Simulation summary

At the DFT (r2SCAN) level, Mg5Ir2Cu in Pbam shows a density of states at the Fermi energy including spin-orbit interaction of 0.36 per eV per atom and an E_coh (SOC) of 3.36 eV/atom.
According to HISS, monoclinic Ru2Bi3ScO9 in C2/m, monoclinic has a maximum local spin moment of 0.712 μB.
At the r²SCAN with spin–orbit coupling level, valence-band holes in monoclinic SnCa2O2S2 in C2/m, monoclinic shows a maximum power factor divided by relaxation time at 300 K of 14 ×10¹⁰ W/(m K² s), a maximum power factor divided by relaxation time at 600 K of 38 ×10¹⁰ W/(m K² s) and a maximum power factor divided by relaxation time at 900 K of 51 ×10¹⁰ W/(m K² s).
According to r²SCAN+U and HSE06, orthorhombic MoNiO4 in Cmcm, orthorhombic has a maximum polar-mode LO frequency ωLO of 993 cm-1.